Formula	Functional	Remark	Result
B-terminated rhenium diboride-structured ReB2 (0001)/AgMg (110) interface	r²SCAN+rVV10	-	W_sep 1.93 J m-2; work of adhesion W_ad (at most 2γ_metal) 1.93 J m-2; contact angle 40 °; interface distance d_int 2.13 Å
fcc Ag (111) on cubic ZrO2 (110), fit 2	r²SCAN+rVV10	this method failed a lab check: work of separation	W_sep 0.964 J m-2
orthorhombic YF3 (010) on tetragonal ZrO2 (100)	r²SCAN+rVV10	-	W_sep 1.26 J m-2; shortest nearest-neighbour distance across the interface 2.06 Å; interface dipole Δ 1.48 eV
Pm-3m TaIr3(111) on P63/mmc La(0001)	r²SCAN+rVV10	-	W_sep 3.76 J m-2; shortest nearest-neighbour distance across the interface 2.65 Å; Φ(film) − Φ(substrate) 1.85 eV
hexagonal Sr (10-11) on cubic LaS (100)	r²SCAN+rVV10	-	W_sep 0.910 J m-2; shortest nearest-neighbour distance across the interface 2.92 Å; Φ(film) − Φ(substrate) 0.553 eV
trigonal PtSe2 (0001) on orthorhombic Sc2Se3 (001)	r²SCAN+rVV10	this method failed a lab check: work of separation	W_sep 0.371 J m-2
cubic ScAs (100) on trigonal Ta2C (0001)	r²SCAN+rVV10	-	W_sep 3.23 J m-2; shortest nearest-neighbour distance across the interface 2.65 Å; Φ(film) − Φ(substrate) -0.708 eV
rock-salt KH (100) on tetragonal Pb2ZrTiO6 (110) [perovskite (100)]	r²SCAN+rVV10	-	W_sep 1.68 J m-2; shortest nearest-neighbour distance across the interface 1.96 Å; interface dipole Δ -1.34 eV